Computed values

With SevenNet-0 (machine-learned potential), we obtain for VRh (Cmmm, No. 65) ((100) in-plane biaxial strain of +4.5%) an E(ε) − E(0) of 31.45 meV/atom and an average in-plane stress (tensile positive) of 8.354 GPa. Calculations on Ba<sub>2</sub>BeN<sub>2</sub> (I4/mmm, No. 139) (under uniaxial strain of +0.75% in the [100] direction) with DFT (PBEsol) yield an E(ε) − E(0) of 0.262 meV/atom and a uniaxial stress (tension positive) of 0.640 GPa. With DFT (r2SCAN), we obtain for Bi<sub>2</sub>S<sub>3</sub> (R-3c, No. 167) (+1.6% axial strain along [0001] at fixed cross-section) an E(ε) − E(0) of 1.451 meV/atom and a uniaxial stress (tension positive) of 1.032 GPa. Calculations on SrMoF<sub>6</sub> (P312, No. 149) (+1.6% (11-20) biaxial strain, out-of-plane dimension fixed) with hybrid DFT (HSE06) (remark: doubtful: the cells may differ in a second way, such as a distortion that only some of them made, so their differences needn't come from the stated change) yield an E(ε) − E(0) of 1.619 meV/atom and an average in-plane stress (tensile positive) of 1.193 GPa. With DFT (PBEsol), we obtain for X2-Y2SiO5 (C2/c) (-2% biaxial strain in the (001) plane) an E(ε) − E(0) of 7.798 meV/atom and an average in-plane stress (tensile positive) of -4.519 GPa. Calculations on ordered Mg<sub>0.4</sub>Cd<sub>0.6</sub>S (R-3m, No. 166) ((10-10) in-plane biaxial strain of -2%) with DFT (r2SCAN) yield an E(ε) − E(0) of 7.778 meV/atom and an average in-plane stress (tensile positive) of -3.324 GPa. With DFT-LDA, we obtain for Pb<sub>2</sub>SnS<sub>3</sub> (Pmmn, No. 59) ((001) in-plane biaxial strain of -0.5%) an E(ε) − E(0) of 0.768 meV/atom and an average in-plane stress (tensile positive) of -0.945 GPa. With DFT (PBEsol), we obtain for TlCu<sub>2</sub>InCl<sub>6</sub> (R-3, No. 148) (-2.25% axial strain along [11-20] at fixed cross-section) an E(ε) − E(0) of 2.027 meV/atom and a uniaxial stress (tension positive) of -0.913 GPa. With DFT (PBEsol), we obtain for BeTe (F-43m) (+6.75% shear strain between [110] and [001]) an E(ε) − E(0) of 15.95 meV/atom and a shear stress component of 3.432 GPa. With DFT (PBEsol), we obtain for alpha-cristobalite GeO<sub>2</sub> (P4<sub>1</sub>2<sub>1</sub>2, No. 92) (under uniaxial strain of +2.25% in the [100] direction) an E(ε) − E(0) of 0.930 meV/atom and a uniaxial stress (tension positive) of 0.892 GPa. With DFT-LDA, we obtain for cubic AlAs ((110) in-plane biaxial strain of +1.5%) an E(ε) − E(0) of 4.740 meV/atom and an average in-plane stress (tensile positive) of 2.253 GPa. Calculations on ordered InTe<sub>0.25</sub>Se<sub>0.5</sub>S<sub>0.25</sub> (Cm, No. 8) (-4.5% (100) biaxial strain, out-of-plane dimension fixed) with rVV10 yield an E(ε) − E(0) of 34.62 meV/atom and an average in-plane stress (tensile positive) of -4.348 GPa. Calculations on K<sub>2</sub>CaCdSb<sub>2</sub> (P-4m2, No. 115) (+2.4% axial strain along [100] at fixed cross-section) with DFT (r2SCAN) yield an E(ε) − E(0) of 2.922 meV/atom and a uniaxial stress (tension positive) of 1.097 GPa. Calculations on PbSiO<sub>3</sub> (Pm-3m, No. 221) ((001) in-plane biaxial strain of -1.5%) with DFT (PBEsol) yield an E(ε) − E(0) of 4.173 meV/atom and an average in-plane stress (tensile positive) of -4.466 GPa. With DFT-LDA, we obtain for Pb2SeS (P4/mmm) (+4.5% shear strain between [001] and [110]) an E(ε) − E(0) of 3.436 meV/atom and a shear stress component of 0.948 GPa. Calculations on Sr<sub>3</sub>Cu<sub>2</sub>Zn<sub>2</sub>As<sub>4</sub> (P-3m1, No. 164) ((0001) in-plane biaxial strain of -1.2%) with SevenNet-l3i5 (machine-learned potential) yield an E(ε) − E(0) of 2.515 meV/atom and an average in-plane stress (tensile positive) of -1.487 GPa. Calculations on CaCuO<sub>2</sub> (Cmmm, No. 65) ((010) in-plane biaxial strain of -1.5%) with MACE-MPA-0 (machine-learned potential) yield an E(ε) − E(0) of 5.023 meV/atom and an average in-plane stress (tensile positive) of -4.543 GPa. Calculations on ScInTe<sub>3</sub> (Cmc2<sub>1</sub>, No. 36) (under uniaxial strain of -4.5% in the [100] direction) with MACE-MPA-0+D3(BJ) (machine-learned potential) yield an E(ε) − E(0) of 9.408 meV/atom and a uniaxial stress (tension positive) of -2.075 GPa. Calculations on InNbO4 (P2/c) (-1% biaxial strain in the (001) plane) with DFT (PBEsol) yield an E(ε) − E(0) of 2.316 meV/atom and an average in-plane stress (tensile positive) of -2.836 GPa. With MACE-MPA-0 (machine-learned potential), we obtain for pyrite PtN<sub>2</sub> (under uniaxial strain of +1.5% in the [001] direction) an E(ε) − E(0) of 2.862 meV/atom and a uniaxial stress (tension positive) of 6.183 GPa. With PET-OMat-S (machine-learned potential), we obtain for TaNiGa (F-43m) (+1% biaxial strain in the (001) plane) an E(ε) − E(0) of 2.879 meV/atom and an average in-plane stress (tensile positive) of 2.892 GPa. Calculations on GaAl3Sb3As (Pmm2) (+0.75% biaxial strain in the (100) plane) with revTPSS yield an E(ε) − E(0) of 1.117 meV/atom and an average in-plane stress (tensile positive) of 0.879 GPa. With DFT (r2SCAN), we obtain for In<sub>6</sub>N<sub>5</sub>As (P31m, No. 157) (under uniaxial strain of -2.4% in the [11-20] direction) an E(ε) − E(0) of 4.234 meV/atom and a uniaxial stress (tension positive) of -3.159 GPa. Calculations on ordered In<sub>0.6</sub>Al<sub>0.4</sub>P<sub>0.4</sub>Sb<sub>0.6</sub> (R3m, No. 160) ((0001) in-plane biaxial strain of +3%) with DFT (r2SCAN) yield an E(ε) − E(0) of 18.47 meV/atom and an average in-plane stress (tensile positive) of 3.249 GPa.